First-principles data

Task: estimate the r2SCAN+D4 result for La2TeI2 in R-3m.
Answer: net moment per formula unit 0.00 μB

Task: estimate the PBE result for BaSrMg4 in P6_3mc.
Answer: net moment per formula unit 0.00 μB

Q: What does mBEEF give for Ca3NbFe2S9 in P-3m1 (remark: another spin order may be lower)?
A: The magnetic moment is 8.33 μB/formula unit.

Q: What does r2SCANh give for BaNb2O6 in Pmma?
A: The total magnetic moment is 0.00 μB/formula unit.